Task: estimate the HSE06 result for Zn3Fe3(AsO4)4 (P21/c).
Answer: calculated smallest direct band-gap energy Eg,dir 2.38 eV

Q: What does HSE06 give for trigonal ordered Cs0.5Na0.5NH2 (P3221)?
A: The calculated smallest direct band-gap energy Eg,dir is 3.43 eV and the calculated energy gap including spin-orbit interaction is 3.32 eV.